r2SCAN+rVV10 run on Ti4Co3Cu (Pmmm) (remark: doubtful) finished: magnetic moment per formula unit = 1.73 μB
DFT-r2SCAN run on La4Cu3MoO12 (#59) finished: total magnetic moment = 0.00 μB/formula unit
r2SCAN+U run on Co2(AsO4)(OH) (Pnnm) finished: M_tot per f.u. = 0.00 Bohr magnetons
DFT-PBEsol run on PbFe2SnO6 (Fm-3m) (remark: another spin order may be lower) finished: magnetic moment = 6.47 μB per formula unit
WC run on TiV2NbO8 (#10) (remark: another spin order may be lower) finished: total magnetic moment per formula unit = 3.00 μB
DFT-PBEsol run on Bi2FeRuO6 (R3) (remark: another spin order may be lower) finished: magnetic moment = 3.88 μB per formula unit
PBE+U run on Ba2LaMn4O8 (#65) (remark: another spin order may be lower) finished: total spin moment = 18.6 μB per formula unit
DFT-PBE run on La2Co3 (#64) (remark: other calculations of this phase find no net moment) finished: magnetic moment per formula unit = 1.94 μB
DFT-PBEsol run on URuGa5 (#123) (remark: not the ground state) finished: total spin moment = 1.52 μB per formula unit
DFT-r2SCAN run on ScMg3Pt4 (#51) finished: net magnetic moment = 0.00 μB/formula unit
r2SCAN+U run on K2LiCrF6 (#123) finished: net moment per formula unit = 0.00 μB
DFT-r2SCAN run on Ni3Zn (#65) finished: magnetic moment per formula unit = 1.38 μB